* ilmenite NbLiO3, Li on the Nb site: r2SCAN with HSE06 band edges (remark: further charges may be stable) no. of unpaired e⁻ (charge +4) 2, no. of unpaired e⁻ (charge +3) 1, no. of unpaired e⁻ (charge +2) 0.00, no. of unpaired e⁻ (charge +1) 1, no. of unpaired e⁻ (charge 0) 0.00, no. of unpaired e⁻ (charge -4) 0.00